First-principles data

compound; symmetry; measured; method; remark; result
C12H22Si2; P21/c; -; r2SCAN+rVV10; -; "E above hull 77 meV atom⁻¹; E_coh per atom 4.42 eV/atom; density ρ 1.10 g/cm3"
TmAlCO; P63mc; -; r2SCAN; 4f levels left out; "E above hull 15 meV atom⁻¹; density ρ 7.24 g/cm3"
Ba3(BO3)(PO4); P63mc; density = 4.883 g/cm³ (hexagonal, calculated from X-ray cell); r2SCAN; -; "E above hull 29 meV atom⁻¹; E_coh per atom 6.03 eV/atom; density ρ 4.83 g/cm3"
In2NCl2; C2/m; -; r2SCAN+rVV10; -; "E above hull 97 meV atom⁻¹; E_coh per atom 3.30 eV/atom; density ρ 3.84 g/cm3"
FrAmI3; Cmcm; -; r2SCAN+rVV10; -; "E above hull 4 meV atom⁻¹; density ρ 6.11 g/cm3; ΔHf (incl. SOC) -1.626 eV/atom"
Sr2ErCu2GaO7; Ima2; -; r2SCAN+U; 4f levels left out; "E above hull 2 meV atom⁻¹; density ρ 6.47 g/cm3; non-4f contribution to the total magnetic moment 0.00 μB per formula unit"
CaCO3·H2O; P31; -; r2SCAN+rVV10; -; "E above hull 5 meV atom⁻¹; E_coh per atom 5.20 eV/atom; density ρ 2.51 g/cm3"
CsPu2Br5; Immm; -; r2SCAN+rVV10; -; "E above hull 0.0 meV atom⁻¹; E_coh per atom 3.84 eV/atom; density ρ 6.31 g/cm3; ΔHf (incl. SOC) -1.806 eV/atom"
Na2TbYSe4; P2/m; -; r2SCAN+rVV10; 4f levels left out; "E above hull 0.0 meV atom⁻¹; density ρ 5.02 g/cm3"
RhMoO4; I41md; -; r2SCAN+U; -; "E above hull 0.0 meV atom⁻¹; density ρ 6.68 g/cm3"
Ta3SBr6Cl; P3m1; -; r2SCAN+rVV10; -; "E above hull 9 meV atom⁻¹; E_coh per atom 4.64 eV/atom; density ρ 6.68 g/cm3; ΔHf (incl. SOC) -1.148 eV/atom"
TlCd2InF8; P2/m; -; r2SCAN; -; "E above hull 85 meV atom⁻¹; E_coh per atom 3.58 eV/atom; density ρ 5.98 g/cm3; ΔHf (incl. SOC) -2.421 eV/atom"